Mn<sub>4</sub>Si<sub>5</sub>O<sub>15</sub> (P-1, no. 2)
functional: r²SCAN+U
hole effective mass at 16° from the b axis: 9.5 m_0
m<sub>h</sub> at 13° to [100]: 13 m_0

tetragonal LaOF (P4/nmm), Hf on La's site, in the growth that favours it most
functional: r²SCAN with HSE06 band edges
E<sub>form</sub> (E<sub>F</sub> at midgap): 0.07 eV

BaSr3Ag (Pm-3m)
functional: DFT-r2SCAN
single-crystal elastic constant C11: 29.0 GPa
single-crystal elastic constant C12: 9.1 GPa
single-crystal elastic constant C44: 8.3 GPa

LaPt2Ag3 (P6/mmm)
functional: DFT-HSE06
DOS within ~0.4 eV of E<sub>F</sub>: 0.291 states/eV per atom